When AuNaO4Sc2 (space group P-3m1, No. 164) is calculated with r²SCAN, the unit-cell volume (8 atoms) is 101.5 Å³ and the volume per atom is 12.69 Å³.